DFT results

tin monosulfide (Amm2, No. 38) by r2SCAN+rVV10 → C44 13.3 GPa, C55 31.8 GPa, C66 11.7 GPa